First-principles data

We ran r2SCAN+rVV10 on CoSr3O6 (C2/m) and found that its energy of formation is -2.15 eV per atom.
We ran DFT (r2SCAN) on Cu2Mg3Ca2 (Cmmm) and found that its elastic constant (C44) is 21.9 GPa, its elastic constant (C55) is 30.5 GPa and its elastic constant (C66) is 29.9 GPa.
When an AuSn(10-11)/ScPt(111) stack is calculated with r2SCAN+rVV10, the work of separation is 2.57 J/m², the shortest distance across is 2.72 Å and the contact potential is 1.86 eV.
We ran DFT (r2SCAN) on Ca3HfPd4 (P4/mmm) and found that its plasma frequency is 4.11 eV, its rms Fermi velocity is 5.57 ×10⁵ m/s, its resistivity times mean free path is 17.3 ×10⁻¹⁶ Ω m², its lowest plasma frequency is 2.98 eV, its highest plasma frequency is 4.58 eV and its resistivity times mean free path along best axis is 14.6 ×10⁻¹⁶ Ω m².
We ran DFT (PBEsol) on Ta2NaKO6 (Fm-3m) (biaxially strained by -4.5% in the (001) plane, cell otherwise fixed) and found that its energy relative to the unstrained cell is 101.9 meV/atom and its mean in-plane stress, positive in tension is -32.35 GPa.
We ran DFT (PBEsol) on SnInO3 (P-31m) and found that its volume is 17.1 Å³ per atom.
When Ga3In2P4Sb (R3m) ((0001) plane strained biaxially by -0.8%) is calculated with PET-MAD-S 1.6 (machine-learned potential), the energy relative to the unstrained cell is 1.405 meV/atom and the mean in-plane stress, positive in tension is -1.159 GPa.
We ran HSE06 + SOC on conduction electrons in PbCa3H2 (Cmcm) and found that its Seebeck coefficient at 600 K (doping 1e+18 per cm³) is -162 μV/K, its Seebeck coefficient at 600 K (doping 1e+19 per cm³) is -242 μV/K and its Seebeck coefficient at 600 K (doping 1e+20 per cm³) is -97 μV/K.
When MnCaTl2Cl6 (R-3) is calculated with r2SCAN+U+rVV10 shifted to the HSE06 gap, the refractive index at long wavelengths is 1.89, the electronic permittivity is 3.57, the refractive index at 589 nm is 1.93, the birefringence at long wavelengths is 0.024, the birefringence at 589 nm is 0.025 and the Abbe number is 30.
When RuW3 (Immm) is calculated with DFT (r2SCAN), the volume is 15.4 Å³ per atom.
When ordered In0.25Al0.75Sb (I-42m) is calculated with DD-RSH-CAM, the theoretical smallest direct gap is 1.481 eV.
When KTlS (P3m1) is calculated with DFT (r2SCAN), the lowest optical phonon at the zone centre (negative if imaginary) is 84.67 cm⁻¹, the mean lattice thermal conductivity at 300 K is 1.429 W/(m K), the lattice thermal conductivity across the c axis at 300 K is 1.581 W/(m K), the lattice thermal conductivity along the c axis at 300 K is 1.126 W/(m K) and the mean lattice thermal conductivity at 300 K with a single isotope of each element is 1.432 W/(m K).
When BeCdO2 (I-42d) (at 3 GPa) is calculated with hybrid DFT (HSE06), the theoretical band gap is 2.97 eV.
When the (01-12) surface of Rb2PbCr2O8 (R-3m) (ending in Rb over O and O, from the bulk band edges) is calculated with DFT (r2SCAN), the surface electron affinity is 2.60 eV.
We ran DFT (r2SCAN) on RuWP (Pnma) and found that its states at the Fermi level is 0.71 per eV per atom.
When AlMgLaS4 (Imma) is calculated with DFT (r2SCAN), the density is 3.26 g/cm³, the energy above competing phases is 185 meV/atom and the cohesive energy is 4.68 eV/atom.
When NbSeBr3 (P2/c) is calculated with r2SCAN + SOC (remark: The undoped crystal's own electrons and holes change the coefficient by 10 μV/K or more up to 10¹⁹ per cm³ at 900 K, and the second set's often at heavier doping and lower temperature too. Those values hang on the gap, and on giving electrons and holes the same relaxation time. r2SCAN usually makes a gap too narrow. HSE06 gives these bands a gap of 1.68 eV), the undoped Seebeck coefficient (best conducting, 600 K) is -530 μV/K, the undoped Seebeck coefficient (best conducting, 900 K) is -391 μV/K, the undoped Seebeck coefficient (second, 600 K) is 484 μV/K and the undoped Seebeck coefficient (second, 900 K) is 276 μV/K.
We ran DFT (r2SCAN) on AgPd3Te (P21/m) and found that its unscreened plasma energy of free electrons is 4.00 eV, its least unscreened plasma energy over polarisations is 2.70 eV, its plasmonic quality −ε1/ε2 at 633 nm is 0.17, its sunlight absorbed by an opaque piece is 42 %, its daylight through a 10 nm film is 26 % and its width of hyperbolic range is 0.00 eV.
We ran DFT (r2SCAN) on U2La2S9 (Pmma) and found that its electrons per atom (filled shells, La 5d) is 1.7, its electrons per atom (filled shells, La 4f) is 0.2, its band centre from the Fermi level (filled shells, La 4f) is -2.17 eV, its electrons per atom (filled shells, U 6d) is 2.5, its electrons per atom (filled shells, U 5f) is 2.8 and its band centre from the Fermi level (filled shells, U 5f) is -1.06 eV.
We ran DFT (r2SCAN) on ZnAuPdMg (F-43m) (remark: metallic, and in good metals electrons carry most of the heat) and found that its bulk over shear modulus is 4.62, its longitudinal sound speed is 3.87 km/s, its transverse sound speed is 1.59 km/s, its mean sound speed is 1.80 km/s, its Debye temperature is 214 K and its minimum lattice thermal conductivity is 0.63 W/(m K).
When Ni3RhPt2 (Cmmm) is calculated with DFT (r2SCAN), the largest atomic moment is 1.02 μB, the magnetisation is 0.65 T, the size of the spin polarisation at Fermi level is 64 % and the lead of parallel spins over the best other order is 31 meV per magnetic atom.
When AuPd2Ca3 (Cmmm) is calculated with DFT (r2SCAN), the permittivity at 633 nm (ε1) is -12 and the permittivity at 633 nm (ε2) is 7.7.
We ran DFT (r2SCAN) on Fe9W2Ta (R-3m) and found that its sizes of spin moments (with spin-orbit coupling, Ta) is 0.49 μB, its sizes of spin moments (with spin-orbit coupling, Fe) is 2.51 μB and its net spin moment (with spin-orbit coupling) is 20.63 μB per formula unit.
We ran DFT (r2SCAN) on Ni2PtSi (I4/mcm) and found that its net moment is 0.00 μB per atom.
We ran r2SCAN+rVV10 on FrAgHfTe3 (P21/m) and found that its quadrupole coupling size (Hf) is 928 MHz and its highest NQR line (Hf) is 198 MHz.
When Ni4Zr3Ge4 (Immm) is calculated with r2SCAN + SOC (remark: The undoped crystal's own electrons and holes change the coefficient by 10 μV/K or more up to 10²⁰ per cm³ at 300 K, up to 10²¹ at 600 K and up to 10²¹ at 900 K, and the second set's often at heavier doping and lower temperature too. Those values hang on the overlap, and on giving electrons and holes the same relaxation time. HSE06 gives these bands no gap), the undoped Seebeck coefficient (c, 300 K) is -79 μV/K, the undoped Seebeck coefficient (c, 600 K) is -84 μV/K and the undoped Seebeck coefficient (c, 900 K) is -74 μV/K.
When Ca4PdO6 (R-3c) is calculated with DFT (r2SCAN), the mean phonon frequency (Ca) is 221 cm-1, the mean phonon frequency (Pd) is 270 cm-1 and the mean phonon frequency (O) is 392 cm-1.
We ran DFT (r2SCAN) on SnCr8Cu3S16 (10-11) (R3m) (top layer 2 S (out of 3 S), then S and Cu) and found that its work function is 5.56 eV.
When TlH3As4O12 (P1) is calculated with DFT (r2SCAN), the shear modulus is 16.8 GPa, the Young's modulus is 42.7 GPa, the Poisson ratio is 0.27, the density is 4.61 g/cm³, the hydrostatic bulk modulus is 25.1 GPa and the universal anisotropy index is 3.5.
When conduction electrons in Mo2V2O11 (R-3m) is calculated with HSE06 + SOC, the highest power factor over relaxation time (with a coefficient of at least 100 microvolt per K, 300 K) is 8.0 ×10¹⁰ W/(m K² s).
We ran r2SCAN shifted to the HSE06 gap on strontium orthogermanate (Pna21) and found that its refractive index at long wavelengths is 1.77, its electronic permittivity is 3.13, its refractive index at 589 nm is 1.79, its birefringence at long wavelengths is 0.015, its birefringence at 589 nm is 0.016 and its Abbe number is 50.
When Y2RhSn2 (C2/m) is calculated with DFT (r2SCAN), the mean Bader charge (Y) is 1.64 e, the mean Bader charge (Rh) is -1.50 e and the mean Bader charge (Sn) is -0.89 e.